First-principles data

Co2MnGd2 (No. 71)
functional: HISS
remark: not the ground state; doubtful: it relaxed to a cell whose proportions differ from the given one's by over 8%
magnetic moment: 23.34 μB per formula unit

Mn3CrO8 (P-3m1)
functional: r2SCAN+rVV10
net moment: 1.00 μB/formula unit

1T-CrTe2 (No. 164)
functional: GGA-PBE
net magnetic moment: 2.47 μB/formula unit

Al3GaZn2 (No. 194)
functional: optB86b-vdW
magnetic moment: 0.00 μB/formula unit

Fe13Sn2Ge (P4/mmm)
functional: GGA-PBEsol
remark: another spin order may be lower
total magnetic moment: 27.54 μB per formula unit

TlNd (No. 141)
functional: GGA-PBE
remark: 4f moments left out
total spin moment: 0.00 μB/formula unit

CrAuTe2 (No. 164)
functional: GGA-PBE
total moment μ_tot: 0.00 μB per formula unit

NbNaO3 (No. 163)
functional: r2SCANh
total spin moment: 0.00 μB per formula unit

SnCu2BaSe4 (No. 40)
functional: r²SCAN
total moment μ_tot: 0.00 μB per formula unit

Nb2Hf2Ba3O12 (No. 224)
functional: HSE
magnetic moment per formula unit: 0.00 μB

CsKSe (P-62m)
functional: r2SCAN+rVV10
net magnetic moment: 0.00 μB per formula unit

SnAlF7 (No. 63)
functional: r²SCAN
magnetic moment: 0.00 μB per formula unit

CaSi7P10 (P1)
functional: r²SCAN
total spin moment: 0.00 μB per formula unit

Sr2AuGe3 (C2/m)
functional: r²SCAN
total magnetic moment: 0.00 μB/formula unit

BaBi2F8 (C2/m)
functional: r2SCAN+rVV10
magnetic moment per formula unit: 0.00 μB

CuH2Se2O6 (No. 14)
functional: r²SCAN
total spin moment: 0.00 μB/formula unit

Sn2CuSr (No. 63)
functional: r2SCAN+rVV10
net magnetic moment: 0.00 μB per formula unit

Y3Ge5 (Fdd2)
functional: GGA-PBEsol
magnetic moment: 0.00 μB/formula unit

CoLaO3 (No. 127)
functional: GGA-PBEsol
remark: another spin order may be lower
magnetic moment: 1.35 μB/formula unit

NiMn3N (No. 221)
functional: LDA
magnetic moment: 0.00 μB per formula unit

GaPt5Mn2 (No. 55)
functional: r²SCAN
magnetic moment per formula unit: 0.00 μB

stannite CoCu2GeSe4
functional: r²SCAN
magnetic moment per formula unit: 0.00 μB

Sc5Si2Te (No. 140)
functional: r2SCAN+rVV10
magnetic moment: 3.14 μB per formula unit

V3O7 (No. 160)
functional: r2SCAN+U
remark: the magnetic order is undecided
magnetic moment: 1.0 μB/formula unit

V4BaK2N8 (No. 99)
functional: r²SCAN
magnetic moment: 0.00 μB per formula unit

LaSr (No. 57)
functional: r²SCAN
remark: the magnetic order is undecided
net magnetic moment: 0.1 μB/formula unit

Cu2EuPbF8 (No. 97)
functional: r²SCAN
total spin moment: 5.00 μB/formula unit

VO2F (No. 46)
functional: r2SCAN+rVV10
magnetic moment per formula unit: 0.00 μB

LiCsTe (No. 64)
functional: r²SCAN
magnetic moment per formula unit: 0.00 μB

Mg2SiO4 (No. 227)
functional: r²SCAN
total magnetic moment per formula unit: 0.00 μB

Sc4Sr3O9 (No. 146)
functional: r2SCAN+rVV10
magnetic moment: 0.00 μB/formula unit

WHfO5 (No. 2)
functional: GGA-PBE
net magnetic moment: 0.00 μB per formula unit